Q: What does r²SCAN give for Ti3CrCo2 in Cmmm?
A: The shear modulus is 71.8 GPa, the Young's modulus is 183 GPa, the Poisson ratio is 0.27, the density is 6.40 g/cm³, the hydrostatic bulk modulus is 133 GPa and the universal anisotropy index is 0.07.

Task: estimate the r²SCAN result for monoclinic CuPdTeO6 in C2/c.
Answer: shear modulus 52.2 GPa, Young's modulus 138 GPa, Poisson ratio 0.32, density 6.51 g/cm³, hydrostatic bulk modulus 103 GPa and universal anisotropy index 3.1

Q: What does r2SCAN+rVV10 give for La2Hg3Sn3 in Pmmm?
A: The shear modulus is 25 GPa and the Young's modulus is 67 GPa.

Q: What does r2SCAN+rVV10 give for BaAs2Se4 in Cc?
A: The shear modulus is 9.9 GPa, the Young's modulus is 26.1 GPa, the Poisson ratio is 0.32, the density is 5.00 g/cm³, the hydrostatic bulk modulus is 20.8 GPa and the universal anisotropy index is 1.4.

Task: estimate the r²SCAN result for Ho2Fe2Si2C in C2/m.
Answer: shear modulus 80.6 GPa, Young's modulus 195 GPa, Poisson ratio 0.21, density 7.87 g/cm³, hydrostatic bulk modulus 111 GPa and universal anisotropy index 0.43

Q: What does r²SCAN give for K3Sm(PO4)2 in P21/m?
A: The shear modulus is 30.1 GPa, the Young's modulus is 77.2 GPa, the Poisson ratio is 0.28, the density is 3.84 g/cm³, the hydrostatic bulk modulus is 57.7 GPa and the universal anisotropy index is 0.67.

Task: estimate the r²SCAN result for cubic Cu3MnSe4 in P-43m.
Answer: shear modulus 16.2 GPa, Young's modulus 40.9 GPa, Poisson ratio 0.26, density 5.36 g/cm³, hydrostatic bulk modulus 28.9 GPa and universal anisotropy index 0.02

Q: What does r2SCAN+U+rVV10 give for tetragonal Sr2FeO3Br in P4/nmm?
A: The shear modulus is 39.8 GPa, the Young's modulus is 96.8 GPa, the Poisson ratio is 0.22, the density is 5.10 g/cm³, the hydrostatic bulk modulus is 44.9 GPa and the universal anisotropy index is 1.8.

Q: What does r²SCAN give for hexagonal ScAgGe in P-62m?
A: The shear modulus is 60.1 GPa, the Young's modulus is 151 GPa, the Poisson ratio is 0.25, the density is 6.79 g/cm³, the hydrostatic bulk modulus is 103 GPa and the universal anisotropy index is 0.06.

Q: What does r²SCAN give for tetragonal La2Au3InGa4 in P-4m2?
A: The shear modulus is 39.7 GPa, the Young's modulus is 104 GPa, the Poisson ratio is 0.31, the density is 9.84 g/cm³, the hydrostatic bulk modulus is 93.6 GPa and the universal anisotropy index is 0.42.

Task: estimate the r²SCAN result for tetragonal ScIr2Ga7 in I4/mmm.
Answer: shear modulus 44.5 GPa, Young's modulus 118 GPa, Poisson ratio 0.32, density 8.94 g/cm³, hydrostatic bulk modulus 111 GPa and universal anisotropy index 0.39

Task: estimate the r²SCAN result for DyS2 in P4/nmm.
Answer: shear modulus 49 GPa and Young's modulus 126 GPa

Q: What does r²SCAN give for SrPd2Ge2 in I4/mmm?
A: The shear modulus is 35 GPa and the Young's modulus is 92 GPa.

Task: estimate the r²SCAN result for Zr3GaC in Cmcm.
Answer: shear modulus 93.9 GPa, Young's modulus 230 GPa, Poisson ratio 0.23, density 6.63 g/cm³, hydrostatic bulk modulus 139 GPa and universal anisotropy index 0.21

Task: estimate the r2SCAN+rVV10 result for HfSnS3 in Pnma.
Answer: shear modulus 21.3 GPa, Young's modulus 52.6 GPa, Poisson ratio 0.23, density 5.52 g/cm³, hydrostatic bulk modulus 30.1 GPa and universal anisotropy index 1.5
As measured, it has a density of 5.578 g/cm³ (orthorhombic, calculated from X-ray cell).

Q: What does r²SCAN give for tetragonal Zr2Ni2InBi in I-42d?
A: The shear modulus is 70.6 GPa, the Young's modulus is 177 GPa, the Poisson ratio is 0.26, the density is 8.79 g/cm³, the hydrostatic bulk modulus is 121 GPa and the universal anisotropy index is 0.10.

Q: What does r²SCAN give for tetragonal MgRh2Ga2 in P4/mbm?
A: The shear modulus is 39.5 GPa, the Young's modulus is 109 GPa, the Poisson ratio is 0.38, the density is 8.27 g/cm³, the hydrostatic bulk modulus is 158 GPa and the universal anisotropy index is 14.

Q: What does r²SCAN give for Cd2ZnS3 in Imm2?
A: The shear modulus is 22 GPa and the Young's modulus is 59 GPa.

Q: What does r2SCAN+rVV10 give for monoclinic Th(NO3)2(OH)2·2H2O in C2/c?
A: The shear modulus is 20.1 GPa, the Young's modulus is 52.1 GPa, the Poisson ratio is 0.30, the density is 3.97 g/cm³, the hydrostatic bulk modulus is 38.4 GPa and the universal anisotropy index is 0.96.

Q: What does r²SCAN give for cubic ScHfCo2 in Fm-3m?
A: The shear modulus is 80.5 GPa, the Young's modulus is 201 GPa, the Poisson ratio is 0.25, the density is 9.08 g/cm³, the hydrostatic bulk modulus is 132 GPa and the universal anisotropy index is 0.02.

Q: What does r2SCAN+rVV10 give for orthorhombic Sr2GaSnBi in Pmmn?
A: The shear modulus is 16.6 GPa, the Young's modulus is 43.2 GPa, the Poisson ratio is 0.30, the density is 5.78 g/cm³, the hydrostatic bulk modulus is 35.4 GPa and the universal anisotropy index is 1.3.

Q: What does r²SCAN give for Sr2ZrRuO6 in Fm-3m?
A: The shear modulus is 86.4 GPa, the Young's modulus is 224 GPa, the Poisson ratio is 0.29, the density is 5.88 g/cm³, the hydrostatic bulk modulus is 180 GPa and the universal anisotropy index is 0.59.

Q: What does r2SCAN+U give for trigonal AlV2F9 in P-3m1?
A: The shear modulus is 58.1 GPa, the Young's modulus is 150 GPa, the Poisson ratio is 0.29, the density is 3.07 g/cm³, the hydrostatic bulk modulus is 120 GPa and the universal anisotropy index is 2.9.

Q: What does r²SCAN give for orthorhombic Fe3Pt4Ga in Pmmm?
A: The shear modulus is 73 GPa and the Young's modulus is 197 GPa.

Task: estimate the r2SCAN+rVV10 result for Ba3Zn2Ga4 in P-6m2.
Answer: shear modulus 19 GPa and Young's modulus 50 GPa

Q: What does r²SCAN give for monoclinic Cd4GeSe6 in Cc?
A: The shear modulus is 17 GPa and the Young's modulus is 44 GPa.

Q: What does r²SCAN give for hexagonal InTaSe2 in P-6m2?
A: The shear modulus is 23.7 GPa, the Young's modulus is 61.2 GPa, the Poisson ratio is 0.29, the density is 7.89 g/cm³, the hydrostatic bulk modulus is 48.3 GPa and the universal anisotropy index is 5.9.

Q: What does r²SCAN give for TlGa3Al4I16 in P2?
A: The shear modulus is 3 GPa and the Young's modulus is 8 GPa.

Task: estimate the r²SCAN result for orthorhombic MgRuAl4 in Pmma.
Answer: shear modulus 65.7 GPa, Young's modulus 162 GPa, Poisson ratio 0.23, density 3.96 g/cm³, hydrostatic bulk modulus 96.8 GPa and universal anisotropy index 0.42

Q: What does r²SCAN give for tetragonal Sc2IrSi2 in P4/mbm?
A: The shear modulus is 63.6 GPa, the Young's modulus is 167 GPa, the Poisson ratio is 0.32, the density is 6.82 g/cm³ and the hydrostatic bulk modulus is 149 GPa.

Q: What does r²SCAN give for tetragonal Mn3Zn in P4/mmm?
A: The shear modulus is 57 GPa and the Young's modulus is 140 GPa.

Q: What does r²SCAN give for cubic GdCuCr4S8 in F-43m?
A: The shear modulus is 23 GPa and the Young's modulus is 63 GPa.